[r2SCAN with HSE06's shift] amorphous boron aluminum silicon oxide (Al/(B+Al+Si) = 0.34, Si/(B+Al+Si) = 0.27) (remark: a learned potential made the glass): theoretical band gap energy by the Tauc method = 6.847 eV, refractive index at 633 nm = 1.515
[r2SCAN with HSE06's shift] amorphous silicon aluminum boron phosphorus oxide (Al/(Si+Al+B+P) = 0.25, B/(Si+Al+B+P) = 0.06, P/(Si+Al+B+P) = 0.05) (remark: a learned potential made the glass): theoretical band gap energy by the Tauc method = 6.870 eV, refractive index at 633 nm = 1.497
[r2SCAN with HSE06's shift] amorphous Si–Sb–Te–S (23 at.% Si, 5 at.% Sb, 10 at.% Te and 62 at.% S) (remark: a learned potential made the glass; this method failed a lab check: Tauc gap, between like materials): theoretical band gap energy by the Tauc method = 1.723 eV
[r2SCAN with HSE06's shift] amorphous Sb48Ge13Ga8Te31 (remark: a learned potential made the glass; this method failed a lab check: Tauc gap, between like materials): theoretical band gap energy by the Tauc method = 0.342 eV